First-principles data

B1 lanthanum monoselenide by DFT (PBEsol) => unit cell volume (8 atoms) 218.4 Å³
DyPdCd2 (Cmcm) by r2SCAN meta-GGA => unit cell volume 341.6 Å³, number of formula units Z 4
BaMgPtGe₂ (I-4m2) by SOGGA11 => cell volume V (Z = 2) 226.5 Å³
Ca₂RhB (C2/m) by r2SCAN+rVV10 => volume of the unit cell 372.2 Å³, number of atoms in the cell 16
W2TaAl (P42/mmc) by TM => cell volume 127.0 Å³, number of atoms in the cell 8, volume per atom 15.87 Å³
Ru₂GaBi (P2₁) by PET-OMAD-S (machine-learned potential) => unit cell volume (8 atoms) 130.8 Å³
Cs2ZrI6 (Fm-3m) by PET-OMat-S (machine-learned potential) => unit cell volume 1737 Å³, number of formula units Z 4
LiPSe2 (C2/m) by r2SCAN meta-GGA => volume of the conventional unit cell (Z = 4) 347.0 Å³
Ga₃PAs₂ (Pmm2) by WC => unit cell volume (12 atoms) 266.4 Å³, volume per atom 22.20 Å³
Be₃ZnTe₃S (R3m) by optPBE-vdW => conventional cell volume (hexagonal axes) 536.7 Å³, number of atoms in the cell 24
Nb₂CSe₂ (R-3m) by rVV10 => volume of the unit cell (hexagonal axes, 15 atoms) 269.2 Å³
GdNdFe₁₂P₇ (P-6) by PBE+U => unit cell volume (21 atoms) 257.7 Å³